Crystal	Space group	Method	Result
LiTlOsBr₆	P3̄1c, no. 163	r2SCAN+rVV10	net magnetic moment μ 0.00 Bohr magnetons per atom
Sc₂Ru₂Ga	P4/mbm, no. 127	r²SCAN	ε_2^inter(3 eV) 20; ε_2^inter(5 eV) 7.6
Ta₃RhBe₈	P3m1, no. 156	r²SCAN	ε_2^inter(3 eV) 17; ε_2^inter(5 eV) 8.5
CaFeAuP	P4/nmm, no. 129	r²SCAN	magnetic transition temperature (MFA) 727 K; paramagnetic Curie–Weiss temperature -957 K; magnon energy bandwidth 359 meV; maximum spin wave speed c_max 110 km s⁻¹